Computed values

formula  space group  functional  remark  result
GdLuCu2O2Te2  P4mm  r²SCAN  -  total magnetic moment 0.00 μB per formula unit
Cl₁₅Li₃₁MnO₈Se  P4mm  r²SCAN  the magnetic order is undecided  magnetic moment per formula unit 5.00 μB